compound  symmetry  method  remark  result
orthorhombic Al10NiCo3Ti2  Amm2  PBEsol  -  conventional cell volume 431.9 Å³; number of atoms in the cell 32; volume per atom 13.50 Å³
ZrTi2N3  P-3m1  PBEsol  -  conventional cell volume (6 atoms) 60.88 Å³
tetragonal Ni3Co  I4/mmm  PBEsol  -  conventional cell volume 166.4 Å³; number of formula units Z 4
orthorhombic V2MgO3  Immm  r²SCAN+U  -  conventional cell volume (12 atoms) 118.1 Å³
tetragonal Sn2RuMg  P4_2/mnm  r2SCAN  -  conventional cell volume 340.3 Å³; number of atoms in the cell 16; volume per atom 21.27 Å³
orthorhombic TaSc3N4  Cmmm  PBEsol  -  conventional cell volume (16 atoms) 172.9 Å³; volume per atom 10.80 Å³
Ti3C2N  Immm  PBEsol  doubtful: it relaxed to a cell whose proportions differ from the given one's by over 8%  conventional cell volume 116.2 Å³; number of atoms in the cell 12
trigonal GaAl2Li3O6  P31m  PBE  -  conventional cell volume 127.0 Å³; number of formula units Z 1